First-principles data

* monoclinic Sr2Cu2ZrS5 (space group C2/m, monoclinic): r2SCAN meta-GGA cell volume 413.8 Å³, number of formula units Z 2, volume per atom 20.69 Å³
* BaSr2CaTa2O9 (space group P-3m1): DFT (PBEsol) cell volume 210.8 Å³, number of formula units Z 1
* ilmenite-type ZnSnO3 (space group R-3, rhombohedral): DFT (PBEsol) cell volume (hexagonal axes, Z = 6) 342.2 Å³
* tetragonal LaPt2O4 (space group I4_1/a, tetragonal): r2SCAN meta-GGA cell volume (Z = 4) 368.2 Å³, volume per atom 13.15 Å³
* InGaO3 (space group R-3c): MACE-MPA-0 (machine-learned potential) cell volume (hexagonal axes) 335.9 Å³, number of formula units Z 6
* monoclinic YScInN3 (space group C2/m, monoclinic): r2SCAN meta-GGA cell volume 311.4 Å³, number of formula units Z 4, volume per atom 12.98 Å³
* delta′-LiAl3 (space group Pm-3m, cubic): r2SCAN meta-GGA cell volume (Z = 1) 64.04 Å³
* hexagonal HfZrSnC (space group P-6m2, hexagonal): BEEF-vdW cell volume (Z = 2) 143.0 Å³, volume per atom 17.88 Å³
* orthorhombic SrW5Ge3 (space group Pmm2, orthorhombic): r2SCAN meta-GGA cell volume (Z = 8) 1354 Å³
* monoclinic Sn5O6 (space group P2_1/c, monoclinic): rev-vdW-DF2 cell volume (Z = 2) 394.2 Å³
* orthorhombic Tb2AuGe6 (space group Amm2, orthorhombic): DFT (PBEsol) cell volume (Z = 2) 359.5 Å³
* trigonal InAlN2 (space group P3m1, trigonal): ωB97X cell volume (4 atoms) 51.35 Å³, volume per atom 12.84 Å³
* Zn2SnGeP4 (space group I-4): r²SCANh cell volume 338.7 Å³, number of formula units Z 2
* tetragonal YLa2Ga3 (space group P4/mmm, tetragonal): DFT (PBEsol) cell volume (Z = 1) 146.0 Å³, volume per atom 24.33 Å³
* tetragonal HfZrAg (space group P4/nmm, tetragonal): BLYP cell volume (Z = 2) 130.6 Å³
* orthorhombic Mg2Be3Se4Te (space group Imm2, orthorhombic): DFT (PBEsol) cell volume 427.8 Å³, number of atoms in the cell 20